First-principles data

hexagonal Na$_{3}$Sb / HSE06 / cell volume 231.9 Å³ / number of formula units Z 2